Simulation summary

r2SCAN run on Fe5ErP3 (Pnma) finished: volume = 13.1 Å³/atom
r2SCAN run on RuLa (P6_3/mmc), 99Ru Mössbauer resonance finished: isomer shift against Ru metal (Ru) = 0.35 mm/s, quadrupole coupling (Ru) = 0.43 mm/s, field gradient Vzz (Ru) = 5.56 ×10²¹ V/m², field gradient's asymmetry (Ru) = 0.00
r²SCAN+rVV10 run on A7 phosphorus (R-3m) finished: reflectance (450 nm) = 59 %, reflectance (550 nm) = 61 %, reflectance (633 nm) = 62 %, reflectance (650 nm) = 62 %
r²SCAN shifted to the HSE06 gap run on AgCd2WO6 (C2/m) finished: calculated onset above band gap = 0.14 eV, onset of direct absorption at 10 per μm = 2.01 eV, direct absorption at 589 nm = 36 per μm, efficiency of an ideal solar cell 0.5 μm thick by direct absorption = 9.6 %